ZrGeF6 in P2/c, no. 13 by r²SCAN+rVV10 -> mean Bader charge (Zr) 2.90 e, mean Bader charge (Ge) 1.60 e, mean Bader charge (F) -0.75 e
CaTeO4 (calcium tellurate) in P2/c, no. 13 by r2SCAN meta-GGA -> mean Bader charge (Ca) 1.65 e, mean Bader charge (Te) 3.39 e, mean Bader charge (O) -1.26 e
CrMnGaC in R3m, no. 160 by r2SCAN meta-GGA -> mean Bader charge (Cr) 0.92 e, mean Bader charge (Mn) 0.85 e, mean Bader charge (Ga) -0.29 e, mean Bader charge (C) -1.48 e
Mg14NiCoO16 in Pmmm, no. 47 by r²SCAN+U -> mean Bader charge (Mg) 1.74 e, mean Bader charge (Ni) 1.24 e, mean Bader charge (Co) 1.32 e, mean Bader charge (O) -1.69 e